First-principles data

- PtSeTe on HfSeS: HSE06 with r2SCAN's spin-orbit shift (remark: unreliable, as it has next to no gap) calculated band gap of HfSeS 1.411 eV, calculated band gap of PtSeTe 1.131 eV
- MgCl2 on GaTe: HSE06 with r2SCAN's spin-orbit shift calculated band gap of GaTe 2.11 eV, calculated band gap of MgCl2 7.44 eV
- vertical BiTeBr/MoTe2 heterostructure of monolayers: HSE06 with r2SCAN's spin-orbit shift (remark: unreliable, as it has next to no gap) calculated band gap of MoTe2 1.37 eV
- vertical Sb2Te2Se/In2Se3-tet heterostructure of monolayers: HSE06 with r2SCAN's spin-orbit shift calculated band gap of In2Se3-tet 1.504 eV, calculated band gap of Sb2Te2Se 0.762 eV
- vertical MoSeS/PtSeTe heterostructure of monolayers: HSE06 with r2SCAN's spin-orbit shift calculated band gap of PtSeTe 1.13 eV, calculated band gap of MoSeS 1.94 eV
- vertical MoxW1−xSe2 (x = 0.5)/WSeS heterostructure of monolayers: HSE06 with r2SCAN's spin-orbit shift calculated band gap of WSeS 1.90 eV, calculated band gap of Mo0.5W0.5Se2 1.76 eV
- vertical ZrSe2/PdS2 heterostructure of monolayers: HSE06 with r2SCAN's spin-orbit shift calculated band gap of PdS2 2.21 eV, calculated band gap of ZrSe2 1.08 eV
- vertical ZrSeS/PtTeS heterostructure of monolayers: HSE06 with r2SCAN's spin-orbit shift calculated band gap of PtTeS 1.230 eV, calculated band gap of ZrSeS 1.376 eV
- HfS2 on SnSe: HSE06 with r2SCAN's spin-orbit shift (remark: unreliable, as it has next to no gap) calculated band gap of SnSe 1.510 eV, calculated band gap of HfS2 2.007 eV
- WSeS on MoSe2: HSE06 with r2SCAN's spin-orbit shift calculated band gap of MoSe2 1.795 eV, calculated band gap of WSeS 1.904 eV
- vertical WTe2/WSSe heterostructure of monolayers: HSE06 with r2SCAN's spin-orbit shift calculated band gap of WSSe 1.90 eV, calculated band gap of WTe2 1.14 eV
- vertical WS2/HgI2 heterostructure of monolayers: HSE06 with r2SCAN's spin-orbit shift calculated band gap of HgI2 2.56 eV, calculated band gap of WS2 2.04 eV
- vertical LaOBr/PtO2 heterostructure of monolayers: HSE06 with r2SCAN's spin-orbit shift calculated band gap of PtO2 3.43 eV, calculated band gap of LaOBr 5.54 eV
- vertical LaOI/WS2 heterostructure of monolayers: HSE06 with r2SCAN's spin-orbit shift calculated band gap of WS2 2.04 eV, calculated band gap of LaOI 4.50 eV
- MoTeS on SnSe2: HSE06 with r2SCAN's spin-orbit shift calculated band gap of SnSe2 1.452 eV, calculated band gap of MoTeS 1.490 eV
- vertical PtTeS/WSeTe heterostructure of monolayers: HSE06 with r2SCAN's spin-orbit shift (remark: unreliable, as it has next to no gap) calculated band gap of WSeTe 1.493 eV, calculated band gap of PtTeS 1.230 eV